First-principles data

1. tetragonal Ti2Ni2In (P4/mbm): r²SCAN E_form -0.44 eV/atom
2. M-yttrium tantalate: GGA-PBEsol incompressibility 164 GPa
3. monoclinic Na2CeVF8 (P2/m): r2SCAN+U modulus of the vanadium nuclear quadrupole coupling e²Qq/h 11.3 MHz, highest V NQR frequency 2.37 MHz
4. LaHfTiIr2 (I-4m2): r²SCAN (remark: metallic, and in good metals electrons carry most of the heat) bulk-to-shear modulus ratio 4.69, longitudinal sound velocity 3.91 km s⁻¹, transverse wave speed c_T 1.59 km s⁻¹, Debye-averaged speed of sound 1.80 km s⁻¹, Debye temperature θ_D 194 K, minimum phonon thermal conductivity 0.51 W m-1 K-1
5. monoclinic C8H8S4 (P2_1/c): r2SCAN+rVV10 shifted to the HSE06 gap refractive index (589 nm, 19° from c) 1.94, refractive index n_b at 589 nm 2.26, refractive index n at 31° from [100] (λ = 589 nm) 2.37
6. monoclinic Th4OsBi3 (P2/c): r2SCAN+rVV10 crystal density 11.26 g/cm³, energy relative to competing phases -19 meV/atom, cohesive energy (E_coh) 5.90 eV/atom, electronic density of states at the Fermi level N(E_F) 0.75 per eV per atom
7. SrFeRuO6 (P312): r2SCAN+U spacing between the uppermost valence band and the next one of like spin 0.46 eV
8. Sr3Sb2Te2S4 (R-3m): r2SCAN+rVV10 elastic tensor component C11 87.1 GPa, elastic tensor component C12 23.5 GPa, elastic tensor component C13 23.6 GPa, elastic tensor component C33 48.9 GPa, elastic tensor component C44 23.8 GPa, elastic tensor component C14 -10.1 GPa
9. Fe3Ni4Al (I4/mmm): r²SCAN E_form -0.21 eV/atom
10. triclinic Ca2MnTaO6 (P-1): r2SCAN+U elastic tensor component C44 80.1 GPa, elastic tensor component C55 87.9 GPa, elastic tensor component C66 96.5 GPa, elastic tensor component C14 -6.5 GPa, elastic tensor component C15 -5.5 GPa, elastic tensor component C16 1.4 GPa
11. CuScHfS4 (Imma), Nb on Hf's site: r2SCAN with HSE06 band edges unpaired-spin count for q = +1 0.00, unpaired-spin count for q = 0 1
12. trigonal Al2VF9 (P-3m1): r2SCAN+U and HSE06 strongest infrared line wavenumber 623 cm^-1, integrated IR intensity (strongest peak) 2085 km/mol, total integrated IR intensity 5032 km/mol, highest polar LO phonon frequency 786 cm^-1
13. monoclinic BaLaAgTe3 (P2_1/m): r2SCAN+rVV10 elastic tensor component C11 45.4 GPa, elastic tensor component C12 26.8 GPa, elastic tensor component C13 23.1 GPa, elastic tensor component C22 73.4 GPa, elastic tensor component C23 20.2 GPa, elastic tensor component C33 61.6 GPa
14. Cu3Fe2(SeO3)6 (P21/c): r2SCAN+U rate of change of the band gap with pressure 11.4 meV/GPa, computed band gap volume deformation potential -0.61 eV, computed hydrostatic deformation potential of the lowest direct gap (dE/d ln V) -0.64 eV, d(log moment)/d(log volume) 0.04, hydrostatic bulk modulus 53.0 GPa
15. orthorhombic MgAgAu2 (Pmmn): r²SCAN E_form -0.36 eV/atom
16. orthorhombic Ca6Pt2Au (Immm): r²SCAN closest Ca–Pt contact distance 3.00 Å, closest Ca–Au contact distance 3.07 Å